Calculated properties

With HSE06 hybrid DFT, we obtain for Fe5MnNi6 (Cm) (remark: another spin order may be lower) a total magnetic moment per formula unit of 23.10 μB.
Calculations on HHgS2Ta (R3m) with r2SCAN+rVV10 yield a total magnetic moment per formula unit of 0.00 μB.
With r2SCAN meta-GGA, we obtain for CoReSiTi (F-43m) a net magnetic moment of 0.00 μB/formula unit.
Calculations on Cs3Pu2Se6Zr (C2/m) with r2SCAN+rVV10 yield a net moment of 11.00 μB/formula unit.
Calculations on CdMgSSe (P3m1) with HSE06 hybrid DFT yield a magnetic moment of 0.00 μB/formula unit.
With r2SCAN meta-GGA, we obtain for Mg2O5Te (C2/c) a magnetic moment of 0.00 μB/formula unit.
Calculations on Heusler GeMnPd2 (Fm-3m) with DFT (PBE) yield a net moment of 4.03 μB/formula unit.
With r2SCAN+U, we obtain for Fe4O7 (C2/c) a total magnetic moment of 0.00 μB/formula unit.